Al11NO15 [P1], O(N), in the growth that favours it most; r2SCAN with HSE06 band edges (remark: further charges may be stable); E_form at the VBM (q = +1) -3.96 eV; E_form at the VBM (q = -1) 8.21 eV
Hf6Ti2Zr [P6/mmm], (10-10) face, 12.6 Å film; PET-OMAD-S (machine-learned potential); E_surf 2.02 J/m^2
NiSbSe [P213]; r2SCAN (remark: without LO-TO splitting); highest-frequency Γ mode without LO–TO splitting 218 cm-1
HfSn4Ti5 [P4/m]; HSE03; DOS near E_F (about ±0.2 eV) 0.685 states/eV per atom
Ag2Cs2NpTe4 [C2/m]; r2SCAN+rVV10; ΔE_hull 0.0 meV per atom; cohesive energy 3.50 eV per atom; crystallographic density D_x 6.48 g/cm^3; ΔH_f (incl. SOC) -0.958 eV per atom
BaGeB2Se6 [P1], holes; HSE06 with spin–orbit coupling; S (900 K, doping 1e+18 cm⁻³) 738 μV K⁻¹; S (900 K, doping 1e+19 cm⁻³) 539 μV K⁻¹; S (900 K, doping 1e+20 cm⁻³) 343 μV K⁻¹; S (900 K, doping 1e+21 cm⁻³) 157 μV K⁻¹
sinoite (N2OSi2), N(i); DD-RSH-CAM; zero-phonon line for hole capture in charge state -1 4.54 eV; Franck-Condon shift d_FC for capture of a hole by a center of charge -1 2.29 eV; emission peak energy for radiative hole capture in charge state -1 2.24 eV; full width at half maximum of the emission band at 300 K for hole capture at charge -1 1.08 eV
IrNiO6Te [P-31c]; r2SCAN+U; u_rms,∥c(O, 298 K) 0.076 Å; rms thermal displacement of O atoms normal to the c axis at 298 K 0.073 Å
CeP2Ru2 [I4/mmm]; r2SCAN; interband ε_2 at 3 eV 13; interband ε_2 at 5 eV 11
AgCuSnTe3 [P21/m]; r2SCAN+rVV10; V_zz at the Sn nucleus -2.18 ×10²¹ V/m²; Sn-site field-gradient asymmetry parameter 0.94
Al2TeSe2 [I41md], Si on Al's site; HSE06; E(1+/1-) - E_VBM 1.92 eV; E_CBM - E(1+/1-) 1.36 eV
InPdSr [P-6m2], neutral v(Pd), 36-atom cell, from the pure elements; HSE06 (remark: doubtful: it includes the strain energy of another functional's geometry); E_form 1.58 eV
B2H2In2Na2O18P4 [P21/c]; r2SCAN; V_zz at the Na nucleus -0.69 ×10²¹ V/m²; Na-site field-gradient asymmetry parameter 0.47; magnitude of the Na quadrupole coupling constant 1.73 MHz; highest-frequency Na NQR line 0.893 MHz; V_zz at the In nucleus 2.85 ×10²¹ V/m²; In-site field-gradient asymmetry parameter 0.80
AuGeSb [P3m1], on the lattice of AuGeAs; PBEsol; minimum optical phonon frequency ω_min at the Γ point (imaginary modes negative) 135.7 cm-1
AgScTe4V2 [P2/m]; r2SCAN; bulk elastic modulus 62 GPa
BaC2CaO6 [P21/m]; HSE06; computed band gap E_g 6.72 eV
AlB2N3 [Cmc21], at 8 GPa; evGW0@PBEsol; computed band gap E_g 6.08 eV
beta-AlNaO2; r2SCAN with spin–orbit coupling; r²SCAN energy gap with spin-orbit interaction 4.63 eV
BaO2 [Immm]; AFQMC; cohesive energy 4.457 eV per atom
BiO14Pb4Y3 [R-3m]; r2SCAN; effective mass of conduction electrons within the a–b plane 0.67 m₀; effective mass of electrons along the crystallographic c axis 0.48 m₀
V2MoRu3 [P4/mmm]; r2SCAN; bulk elastic modulus 268 GPa
Si–Sc0.7Hf0.3O1.65 interface; dielectric-dependent PBE0 (remark: a learned potential made the glass; this method failed its lab check); computed E_g,ins 5.967 eV
Mg14MnO16Zn [Pmmm]; r2SCAN+U; m_h* along a 2.5 m₀; m_h* along b 3.5 m₀
KNa5I6 [C2/m]; r2SCAN+rVV10; average Bader charge of K 0.81 e; average Bader charge of Na 0.87 e; average Bader charge of I -0.86 e